Calculations on BaPd(PO4)2 (R-3) (at 600 K) with DFT-r2SCAN yield a median free path ℓ of the phonons that carry heat of 13 nm, a median speed of heat-carrying phonons of 2.7 km/s and a thermal-conductivity-weighted median phonon lifetime of 3.7 ps.
Calculations on MgHg2ZnTeS3 (Cm) with PET-OMat-S (machine-learned potential) yield an arithmetic mean of the Voigt and Reuss shear moduli of 18.04 GPa, an E_Hill of 48.12 GPa, a highest zone-center phonon frequency of the computed cell of 319.4 cm-1, a mixing energy relative to MgHg2ZnS4 and MgHg2ZnTe4 in the I-42m structure of 22.04 meV/atom, a Poisson's ratio (Voigt–Reuss–Hill average) of 0.334 and a polycrystalline longitudinal elastic wave velocity v_l of 3.590 km/s.
Calculations on MgAg4Ga4 (C2/m) with DFT-r2SCAN yield a real part of the dielectric function at 633 nm of -22 and an Im(ε) at 633 nm of 16.
With DFT-r2SCAN, we obtain for Ag5In2F12 (C2/m) an indium electric field gradient (V_zz) of 10.1 ×10²¹ V/m², an electric field gradient asymmetry η at the indium nucleus of 0.61, a magnitude of e²qQ/h at the In site of 188 MHz and a highest In NQR frequency of 30.4 MHz.
With DFT-r2SCAN, we obtain for K2NaTlO3 (P21/c) (gap: HSE06, wavelength: 250, thickness: 500) a theoretical Kane energy E_P of the lowest direct interband transition of 0.94 eV.
With DFT-r2SCAN, we obtain for ScVN2 (P63/mmc) a convex hull distance ΔE_hull of 70 meV/atom, a cohesive energy per atom of 6.27 eV atom⁻¹ and a density of 5.31 g/cm3.
Calculations on the (010) surface plane of VO(AsO4) (Cc) with DFT-r2SCAN yield a surface energy γ of 0.83 J/m2.
Calculations on V3Fe5Zn2 (I4/mmm) with DFT-r2SCAN yield a largest local moment of 2.57 μ_B, a spontaneous magnetization of 0.00 T and an abs((N_↑ − N_↓)/(N_↑ + N_↓)) at E_F of 0.00 %.